When MoNbS8TaZr (space group Pmm2) is calculated with HSE06+D3(BJ), the electronic DOS in a window of about ±0.4 eV centered on the Fermi energy is 0.203 states/eV per atom, the spin polarisation in the vicinity of the Fermi level is 29.91 %, the maximum atom-resolved spin moment is 0.445 μ_B and the energy relative to the composition-weighted average of ZrTa2MoS8 and ZrNb2MoS8 in their Pmm2 forms is 0.933 meV atom⁻¹.

When CuSe2Y (space group P3m1) is calculated with DFT-r2SCAN, the position of the strongest infrared absorption band is 163 cm⁻¹, the maximum IR mode intensity is 498 km/mol, the sum of infrared (IR) band intensities is 941 km/mol and the highest infrared-active longitudinal optical mode frequency is 246 cm⁻¹.

We ran DFT-r2SCAN on CaPd2Zn10 (space group Fmmm) and found that its plasma frequency is 5.83 eV, its r.m.s. Fermi speed is 7.72 ×10⁵ m/s, its product of resistivity and mean free path is 12.1 ×10⁻¹⁶ Ω m², its min. plasma freq. is 5.39 eV, its largest principal plasma frequency is 6.14 eV and its best-axis ρλ is 11.2 ×10⁻¹⁶ Ω m².

We ran PET-MAD-S 1.6 (machine-learned potential) on AgIn3La2 (space group P3m1) and found that its lowest optical-branch frequency at the BZ center (negative for an imaginary mode) is 76.80 cm⁻¹.

We ran DFT-r2SCAN on Ir8Mo(100) (space group I4/mmm) (8.1 Å slab) and found that its specific surface energy is 3.20 J/m2.

We ran HSE12s on AgIn4LaMg (space group P4/mmm) and found that its lowest optical-branch frequency at the BZ center (negative for an imaginary mode) is 56.79 cm⁻¹.

When Bi2O7Sr2 (space group Imma) is calculated with DFT-r2SCAN, the volume per atom is 15.2 A^3/atom.

We ran DFT-r2SCAN on InLa2Si2 (space group P4/mbm) and found that its interband ε2 averaged over 800–2500 nm is 28.

We ran r2SCAN+U on TmVO3 (space group Pnma) and found that its electron effective mass me* along the a direction is 4.5 mₑ, its electron effective mass along the b axis is 6.0 mₑ and its c-axis electron effective mass is 7.3 mₑ.

We ran r2SCAN+U+rVV10 on Br4GaV (space group C2/m) and found that its electron effective mass for density of states calculations is 1.6 mₑ, its Nc at 300 K is 4.9e+19 cm^-3, its energy distance to the next-lowest conduction band with the same spin orientation is 0.14 eV, its hole eff. mass is 1.2 mₑ, its DOS effective mass m*_DOS (holes) is 1.9 mₑ and its valence-band effective DOS at 300 K is 6.7e+19 cm^-3.

When IrTa4W3 (space group Pmmm) is calculated with DFT-r2SCAN (remark: metallic, and in good metals electrons carry most of the heat), the ratio of bulk modulus to shear modulus is 2.46, the longitudinal elastic wave velocity (vl) is 4.75 km s⁻¹, the shear sound velocity is 2.44 km s⁻¹, the average sound velocity is 2.73 km s⁻¹, the Debye temperature θD is 319 K and the amorphous limit of the lattice thermal conductivity is 0.82 W/(m K).

When CaGeO3 perovskite (space group Pnma) is calculated with r2SCANh, the calculated direct band gap is 3.88 eV, the calculated Eg^SOC is 3.83 eV, the calculated density is 5.21 g/cm³ and the formation energy ΔEcp relative to the most competing phases is 64 meV atom⁻¹. In the lab, CaGeO3 (Pnma) shows a density of 5.17 g/cm³ (perovskite).

We ran DFT-r2SCAN on ScHfCu4 (space group F-43m) and found that its plasma frequency is 4.36 eV, its r.m.s. Fermi speed is 3.80 ×10⁵ m/s and its product of resistivity and mean free path is 10.3 ×10⁻¹⁶ Ω m².

We ran DFT-r2SCAN on CuHfF2 (space group P2/c) (no spin) and found that its heat of formation is -2.54 eV/atom.

We ran r2SCAN+rVV10 on tetragonal strontium molybdate(001) and found that its surface semi-local DFT electron affinity (EA) is 3.43 eV and its surface ionization energy (IE) calculated with a semilocal XC functional is 7.50 eV.

When K2Na2Nd4Nb2O13 (space group C2/c) is calculated with DFT-r2SCAN, the elastic modulus c46 is 2.6 GPa.